| Crystal | Symmetry | Method | Cell volume V (Z = 4) [Å³] | Volume per atom [Å³] |
|---|---|---|---|---|
| tetragonal Mg3Te2I2 | #115 | r2SCAN+rVV10 | 1025 | 36.59 |